Within r²SCAN+rVV10, Mg3TeSe2 (Cc) is found to have a second-order elastic constant C46 of -6.8 GPa.

La2PdGa2 (C2/m) was studied in r²SCAN, where its second-order elastic constant C44 equals 42.6 GPa, its second-order elastic constant C55 equals 17.4 GPa, its second-order elastic constant C66 equals 51.3 GPa, its second-order elastic constant C15 equals 9.5 GPa, its second-order elastic constant C25 equals 5.7 GPa and its second-order elastic constant C35 equals -16.2 GPa.

SrAg2TiS4 (I222) was studied in r²SCAN, where its second-order elastic constant C11 equals 85.2 GPa, its second-order elastic constant C12 equals 40.5 GPa, its second-order elastic constant C13 equals 37.7 GPa, its second-order elastic constant C22 equals 56.5 GPa, its second-order elastic constant C23 equals 33.5 GPa and its second-order elastic constant C33 equals 61.6 GPa.

PrPd2Ge (Pnma) was studied in r²SCAN, where its second-order elastic constant C44 equals 25.6 GPa, its second-order elastic constant C55 equals 48.3 GPa and its second-order elastic constant C66 equals 37.2 GPa.

Within r²SCAN, La2AuAs2O (C2/m) (remark: elastically unstable) is found to have a second-order elastic constant C46 of -28.6 GPa.

Sc5Zr5As6 (Amm2) was studied in r²SCAN, where its second-order elastic constant C44 equals 71.3 GPa, its second-order elastic constant C55 equals 57.5 GPa and its second-order elastic constant C66 equals 56.7 GPa.

Within r²SCAN, La3WO6(BO3) (P6_3) is found to have a second-order elastic constant C11 of 172 GPa, a second-order elastic constant C12 of 62.7 GPa, a second-order elastic constant C13 of 28.6 GPa, a second-order elastic constant C33 of 101 GPa and a second-order elastic constant C44 of 46.4 GPa.

Within r²SCAN, HfZrPd4Ga2 (P-6m2) is found to have a second-order elastic constant C11 of 250 GPa, a second-order elastic constant C12 of 137 GPa, a second-order elastic constant C13 of 109 GPa, a second-order elastic constant C33 of 264 GPa and a second-order elastic constant C44 of 41.8 GPa.